[r²SCAN+rVV10, for the best-conducting or the mean polarisation] Ni5Ca [P6/mmm]: energy of the lowest plasmon for the best-conducting or the mean polarisation = 8.08 eV
[r²SCAN, for the best-conducting or the mean polarisation] Hf3AlC [Cmcm] (remark: above a zero of ε1 at 1.69 eV that is too damped to count): energy of the lowest plasmon for the best-conducting or the mean polarisation = 18.21 eV
[r²SCAN, for the best-conducting or the mean polarisation] Nb2ScC3 [Pnma] (remark: above a zero of ε1 at 1.32 eV that is too damped to count): energy of the lowest plasmon for the best-conducting or the mean polarisation = 21.91 eV
[PBEsol, for the best-conducting or the mean polarisation] HfTaPt6 [P63/mmc], wavelength: 555, thickness: 200 (remark: above a zero of ε1 at 0.33 eV that is too damped to count): energy of the lowest plasmon for the best-conducting or the mean polarisation = 13.56 eV